Pb2RuBiO6 (Fm-3m), on the lattice of Ba2RuBiO6 by MVS => maximum site-projected spin moment 2.203 μ_B
Ag$_{0.492}$Pt$_{0.508}$ (Fm$\bar{3}$m), random alloy by DFT (r2SCAN) => heat of formation 0.00 eV/atom
Cs4Mg2Cd2As3P (Fmm2) by DFT (PBEsol) => frequency of the lowest Γ-point optical mode (negative values denote imaginary frequencies) 53.32 cm-1
Li$_{2}$GeSe$_{3}$ (Cmc2$_{1}$), bands: hse06, direction: fastest, kelvin: 300, field: 100, length: 50 by ensemble Monte Carlo (on r2SCAN's valleys corrected by HSE06) (remark: with couplings borrowed from higher states) => maximum of the electron velocity–field curve 0.50 10⁷ cm/s, electric field to reach 90% of the maximum electron drift velocity 300 kV/cm, electron drift velocity reduction from E$_{peak}$ to 2E_peak 9 %, electron drift velocity under an applied field of 100 kV/cm 0.25 10⁷ cm/s, electron ⟨E⟩ at 100 kV/cm 0.050 eV, average electron velocity over the first 50 nm at 100 kV/cm 0.25 10⁷ cm/s
Eu$_{2}$Cs$_{2}$PAs (P4mm) by DFT (r2SCAN) => net magnetic moment μ 2.33 μB/atom
davemaoite (CaSiO$_{3}$) (Pm$\bar{3}$m) by AM05 => direction-averaged hole mass m$_{h}$ (harmonic mean) 0.863 m₀
Zr2Co2NiIr (C2/m) by DFT (PBEsol) => bulk modulus 219 GPa
Ga$_{4}$ZnIr$_{3}$Y$_{2}$ (P$\bar{4}$m2) by DFT (r2SCAN) => heat of formation -0.71 eV/atom
RhSr$_{6}$Na$_{2}$ (Fm$\bar{3}$m) by DFT (r2SCAN) => intraband plasma frequency 2.56 eV, rms Fermi velocity ⟨v_F²⟩^(1/2) 4.83 ×10⁵ m/s, ρ$_{0}$ × λ 39.4 ×10⁻¹⁶ Ω m², spin polarisation of the current 13 %
CaSr$_{2}$O$_{3}$ (P$\bar{3}$m1) by DFT (r2SCAN) => 11 component of the elastic stiffness tensor in Voigt notation 181 GPa, 12 component of the elastic stiffness tensor in Voigt notation 57.7 GPa, 13 component of the elastic stiffness tensor in Voigt notation 59.2 GPa, 33 component of the elastic stiffness tensor in Voigt notation 185 GPa, 44 component of the elastic stiffness tensor in Voigt notation 68.6 GPa, 14 component of the elastic stiffness tensor in Voigt notation 3.7 GPa
Sb$_{2}$O$_{6}$S (P2$_{1}$2$_{1}$2) by r2SCAN+rVV10 => density-of-states mass m$_{d}$* for holes 5.4 m₀, 300 K effective density of valence-band states N$_{V}$ 3.2e+20 per cm³, energy offset between the first and second valence bands 0.00 eV
ordered Mg$_{0.5}$Zn$_{0.5}$Te(110) (I$\bar{4}$2d), Te termination above MgZn by r2SCAN+rVV10 => outward relaxation of surface Te atoms relative to the slab center 0.18 Å
ZnPtNi$_{2}$ (I4/mmm) by DFT (r2SCAN) => principal component of the electric field gradient at the nickel site -1.36 ×10²¹ V/m², Ni-site field-gradient asymmetry parameter 0.00, Ni quadrupolar coupling constant C$_{Q}$ (absolute value) 5.33 MHz, frequency of the uppermost Ni NQR line 2.67 MHz, principal component of the electric field gradient at the zinc site 2.57 ×10²¹ V/m², Zn-site field-gradient asymmetry parameter 0.00
RbH$_{2}$Cl$_{3}$ (C2/c) by DFT (r2SCAN) => effective hole mass parallel to a 2.0 m₀, hole eff. mass (b direction) 4.0 m₀, effective hole mass along the ab-plane normal 30 m₀
TiLaGe$_{3}$ (P6$_{3}$/mmc), electrons by r2SCAN + SOC (remark: The undoped crystal's own electrons and holes change the coefficient by 10 μV/K or more up to 10²¹ per cm³ at 300 K, up to 10²¹ at 600 K and up to 10²¹ at 900 K, and the second set's often at heavier doping and lower temperature too. Those values hang on the overlap, and on giving electrons and holes the same relaxation time. HSE06 gives these bands no gap) => max. power factor/τ (T = 300 K) 2.1 ×10¹⁰ W/(m K² s), max. power factor/τ (T = 600 K) 4.0 ×10¹⁰ W/(m K² s), max. power factor/τ (T = 900 K) 5.3 ×10¹⁰ W/(m K² s)
MnLi$_{4}$SbO$_{6}$ (C2) by hybrid DFT (HSE06) => largest absolute integrated magnetization in any Mn atomic sphere 3.33 μ_B
alpha-ThSiO$_{4}$, at 300 K by DFT (r2SCAN) => cutoff frequency for 50% of the phonon heat transport 60 cm-1, cutoff frequency for 90% of the phonon heat transport 162 cm-1
ordered CdTe$_{0.5}$Se$_{0.5}$ (R3m) by r2SCAN+rVV10 => G-modulus 14 GPa, Young's modulus (Y) 38 GPa
HgCd2Te3 (Cmc21), F on Te's site, site 4a at 0 0.17 0.37 by r2SCAN+rVV10 with HSE06 band edges => trap level E$_{t}$ − E$_{v}$ (-/+) 0.77 eV, trap depth E$_{c}$ − E$_{t}$ (-/+) 0.29 eV
MgSr$_{2}$AsP (Cmc2$_{1}$) by r2SCAN+rVV10 => B/G ratio 1.54, longitudinal wave speed c$_{L}$ 4.88 km s⁻¹, transverse sound velocity 2.88 km s⁻¹, Debye-averaged speed of sound 3.19 km s⁻¹, Debye temperature T$_{D}$ 314 K, κ$_{L}$,min 0.65 W/m·K
ordered Ga$_{0.2}$Al$_{0.8}$As (I$\bar{4}$) by MACE-MPA-0 (machine-learned potential) => frequency of the lowest Γ-point optical mode (negative values denote imaginary frequencies) 103.2 cm-1
Ga$_{5}$CuRh$_{6}$ (Cmmm) by DFT (r2SCAN) => 11 component of the elastic stiffness tensor in Voigt notation 342 GPa, 12 component of the elastic stiffness tensor in Voigt notation 137 GPa, 13 component of the elastic stiffness tensor in Voigt notation 166 GPa, 22 component of the elastic stiffness tensor in Voigt notation 340 GPa, 23 component of the elastic stiffness tensor in Voigt notation 162 GPa, 33 component of the elastic stiffness tensor in Voigt notation 312 GPa
Ir$_{4}$TaMg$_{3}$ (P4/mmm) by DFT (r2SCAN) => crystal elongation from the Wulff construction 1, Wulff shape flatness 1.11, weighted surface energy of the Wulff shape 2.33 J m-2, E$_{form}$ (5 nm NP) -0.343 eV/atom, sphericity (Wulff construction) 0.95
antiperovskite SnBa$_{3}$O, +3.6% biaxial strain in the (110) plane, other dimensions held by DFT (r2SCAN) => strain energy per atom 23.37 meV per atom, half-trace of the in-plane stress tensor (compression negative) 2.983 GPa
ThCu5Sn (Pnma), 119Sn Mössbauer spectrum by DFT (r2SCAN) => Sn isomer shift δ (vs. CaSnO$_{3}$ or SnO$_{2}$) 1.53 mm/s, quadrupole splitting ΔE$_{Q}$ of Sn 0.73 mm/s, principal component of the electric field gradient at the tin site -8.76 ×10²¹ V/m², Sn-site field-gradient asymmetry parameter 0.08
hcp Sc (P63/mmc) by PBE+D3 => aggregate shear modulus 35.1 GPa, Young's modulus (isotropic average) 87.5 GPa, isotropic transverse contraction ratio 0.248, elastic tensor component C$_{11}$ 108 GPa, elastic tensor component C$_{12}$ 39.4 GPa, elastic tensor component C$_{13}$ 29.1 GPa; vs lab value: shear modulus 29.7 GPa (α), Young's modulus 75.2 GPa (298 K), Poisson's ratio 0.279 (α), C11 99.3 GPa (hcp, single crystal, 298 K), C12 39.7 GPa (hexagonal, single crystal, 298 K), C13 29.4 GPa (α, close-packed hexagonal, single crystal, 300 K)
Y3Mg3PtZn2 (P-62m), (0001) surface, ending in Y3Pt over Mg3Zn2 by DFT (r2SCAN) => E$_{vac}$ − E$_{F}$ 3.15 eV
HgCuAgGeSe$_{4}$ (I$\bar{4}$), holes by r2SCAN + SOC (remark: The undoped crystal's own electrons and holes change the coefficient by 10 μV/K or more up to 10¹⁹ per cm³ at 300 K, up to 10²⁰ at 600 K and up to 10²⁰ at 900 K, and the second set's often at heavier doping and lower temperature too. Those values, of which some even have their sign reversed, hang on the gap, and on giving electrons and holes the same relaxation time. r2SCAN can close a real gap) => max. power factor/τ (T = 300 K) 13 ×10¹⁰ W/(m K² s), max. power factor/τ (T = 600 K) 39 ×10¹⁰ W/(m K² s), max. power factor/τ (T = 900 K) 63 ×10¹⁰ W/(m K² s)
CoSb2S2O4F12 (P-1) by r2SCAN+U+rVV10 => cobalt phonon band centre 206 cm-1, antimony phonon band centre 243 cm-1, sulfur phonon band centre 408 cm-1, oxygen phonon band centre 439 cm-1, fluorine phonon band centre 317 cm-1
Ru$_{2}$CaSiAs (I4mm) by DFT (r2SCAN) => d$_{NN}$(Ru–Si) 2.35 Å, d$_{NN}$(Ru–As) 2.42 Å, d$_{NN}$(Ca–As) 3.22 Å
ZnAsS (Pmn2$_{1}$) by DFT (r2SCAN) => density 5.049 g/cm³, mean NN distance 2.293 Å, cell parameter a 3.482 Å, length of lattice vector b 5.151 Å, unit cell dimension c 6.320 Å, average nearest-neighbor distance at the 6-coordinate Zn site 2.569 Å
SnFe$_{8}$Nb$_{3}$ (P3m1) by DFT (r2SCAN) => G-modulus 81.9 GPa, Young's modulus (Y) 210 GPa, Poisson's ratio 0.28, density 8.44 g/cm³, incompressibility K 158 GPa, A^U 0.12